DFT results

LaTiAlGe2 (I-4m2) / r²SCAN / unit cell volume (Z = 2): 203.2 Å³ / volume per atom: 20.32 Å³
MgPb2Sn2Se5 (R3m) / r2SCAN+rVV10+SOC / volume of the conventional unit cell (hexagonal axes, 30 atoms): 791.2 Å³
Ga2NAs (C2/m) / revPBE / cell volume (16 atoms): 292.6 Å³
SrMn4O8 (C2/m) / r2SCAN+U / cell volume V (Z = 2): 362.4 Å³
TmBiS3 (P213) / r2SCAN+rVV10 / unit cell volume (Z = 4): 513.8 Å³
Ta3Ti (Cmmm) / GGA-PBE / unit cell volume (8 atoms): 144.2 Å³
InAl6As3Sb4 (R3m) / r²SCAN / unit cell volume (hexagonal axes): 1149 Å³ / number of formula units Z: 3
CoCuAl2 (P4/mmm) / GGA-PBE / unit cell volume (4 atoms): 50.02 Å³
In4SnSe4 (Pa-3) / GGA-PBEsol / unit-cell volume (72 atoms): 2067 Å³
PtGa (R-3m) / LDA / unit-cell volume (hexagonal axes): 199.7 Å³ / number of atoms in the cell: 12
Rb2Cd2BiAs (P4mm) / r2SCAN+rVV10 / unit cell volume (Z = 1): 191.9 Å³
WSeTe (P3m1) / PET-MAD-S 1.6+D3(BJ) (machine-learned potential) / unit cell volume (Z = 4): 276.4 Å³
Ir2YO6 (P-31m) / MACE-MPA-0 (machine-learned potential) / unit-cell volume: 114.7 Å³ / number of formula units Z: 1
HfSiCSn (P3m1) / GGA-PBEsol / unit cell volume (Z = 1): 73.48 Å³
CdZr3 (I4/mmm) / PET-MAD-S 1.6 (machine-learned potential) / volume of the unit cell (Z = 2): 178.1 Å³ / volume per atom: 22.26 Å³
Hf4Rh5Ir (Cmmm) / r²SCAN / volume of the conventional unit cell: 332.0 Å³ / number of formula units Z: 2
NbSiC2 (R3m) / r²SCAN / unit cell volume (hexagonal axes, 12 atoms): 147.5 Å³
YRh2PtB (P4/mmm) / SCAN / unit-cell volume: 73.62 Å³ / number of formula units Z: 1
Hf3CuZn2 (P4/mmm) / r²SCAN / cell volume: 104.2 Å³ / number of atoms in the cell: 6
Co2Ga2S5 (C2) / r²SCAN / volume of the unit cell: 362.2 Å³ / number of atoms in the cell: 18 / volume per atom: 20.12 Å³
Na3MnZr2Se6 (C2/m) / r²SCAN / cell volume V (24 atoms): 547.7 Å³
KNa2AsO4 (Pmn21) / r²SCAN / unit cell volume (16 atoms): 246.6 Å³ / volume per atom: 15.41 Å³
Sr4Nb5O15 (C2/m) / r²SCAN / volume of the unit cell: 642.7 Å³ / number of atoms in the cell: 48
CeHfSbO6 (P312) / HSE / conventional cell volume (9 atoms): 127.5 Å³
BaSr3Mg4 (Im-3m) / HSE / unit cell volume: 617.1 Å³ / number of formula units Z: 2
CaY2Au2 (P4/mbm) / r²SCAN / volume of the conventional unit cell: 258.1 Å³ / number of atoms in the cell: 10
CrGe2S3 (Immm) / LDA / conventional cell volume (12 atoms): 206.5 Å³
scheelite SrWO4 (I41/a) / GGA-PBE / cell volume V: 366.1 Å³ / number of atoms in the cell: 24
Ag2TlNbO4 (I-42m) / HSE / unit cell volume (Z = 2): 278.1 Å³ / volume per atom: 17.38 Å³
Pb2Bi2Se5 (P-3m1) / LDA / unit cell volume (9 atoms): 245.2 Å³
CsAgF2 (R-3m) / r²SCAN / unit-cell volume (hexagonal axes, Z = 3): 356.2 Å³ / volume per atom: 29.68 Å³
V4NiGa (Cmmm) / r²SCAN / unit cell volume: 156.6 Å³ / number of atoms in the cell: 12 / volume per atom: 13.05 Å³